DFT results

CoNi₈Pt₂ (C2/m) by PBEsol+DMFT -> electronic heat capacity coefficient γ 213.1 mJ/(mol K²)
HfNbPtS₆ (P3m1), +1% uniaxial strain parallel to [112̄0] by PBEsol+DMFT -> electronic heat capacity coefficient γ 7.587 mJ/(mol K²)
FeCoTe2 (P-3m1) by PBEsol+DMFT -> electronic heat capacity coefficient γ 15.328 mJ/(mol K²)
Co₃In₃Pd₂ (P6̄2m), using the Pd₂Au₃In₃ cell parameters by PBEsol+DMFT -> electronic heat capacity coefficient γ 162.48 mJ/(mol K²)
Fe₃Ge₂Pb (P6/mmm) by PBEsol+DMFT -> electronic heat capacity coefficient γ 97.20 mJ/(mol K²)
CRuY₂Zn (P4/mmm) by PBEsol+DMFT -> electronic heat capacity coefficient γ 3.130 mJ/(mol K²)
B20 MnSi (P2₁3) by PBEsol+DMFT -> electronic heat capacity coefficient γ 13.266 mJ/(mol K²) [measured: Sommerfeld coefficient = 36 mJ/(mol K²) (from C/T extrapolated to 0 K)]
Co₂PdSc₃(1 1 0) surface (P4/mmm), 8.9 Å thick film by PBEsol+DMFT -> electronic heat capacity coefficient γ 15.804 mJ/(mol K²)
AlIrMgRh(1 1 0) surface (F4̄3m), 4.3 Å thick film by PBEsol+DMFT -> electronic heat capacity coefficient γ 8.308 mJ/(mol K²)
CoGaPtZn (F4̄3m) by PBEsol+DMFT (remark: not the ground state) -> electronic heat capacity coefficient γ 17.608 mJ/(mol K²)
AgCu₂Ni₃O₆ (C2/m) by PBEsol+DMFT -> electronic heat capacity coefficient γ 22.25 mJ/(mol K²)
PtRh (R3̄m) by PBEsol+DMFT -> electronic heat capacity coefficient γ 9.086 mJ/(mol K²)
Al₃Fe₂Pd (P3̄m1) by PBEsol+DMFT -> electronic heat capacity coefficient γ 7.746 mJ/(mol K²)
YCoAl2 (Cmcm), (001) surface, 3.5 Å film by PBEsol+DMFT -> electronic heat capacity coefficient γ 12.768 mJ/(mol K²)
Co4PtNi (P6/mmm), at 9 GPa by PBEsol+DMFT -> electronic heat capacity coefficient γ 166.50 mJ/(mol K²)
CoPt (R3̄m), 10 GPa by PBEsol+DMFT -> electronic heat capacity coefficient γ 39.50 mJ/(mol K²)